Calculated properties

1. LaSi₂ (lanthanum disilicide) [C2/m, #12]: DFT (r2SCAN) CIELAB lightness L* 74, CIELAB a* -1, CIELAB yellow-blue coordinate b* 1, colour coordinate C* (CIELAB) 1
2. Ru₂Bi₄O₁₁ [P-1, #2], T = 300 K: DFT (r2SCAN) median mean free path Λ of thermal energy carriers 22 nm, median phonon group velocity (heat-carrying modes) 2.0 km/s, median relaxation time of heat-carrying phonons 10 ps
3. Zn₂MgS₃ [Imm2, #44], Al_Mg defect, under the most favorable growth conditions for the defect: r2SCAN with HSE06 band edges ΔEf(q = +1) with the Fermi energy at the VBM -2.31 eV, ΔEf(q = 0) with the Fermi energy at the VBM 1.33 eV, ΔEf(q = -1) with the Fermi energy at the VBM 5.00 eV
4. NaNbSe2 [P63/mmc], at 300 K: DFT (r2SCAN) frequency below which phonons contribute 50% of κL 90 cm-1, frequency below which phonons contribute 90% of κL 164 cm-1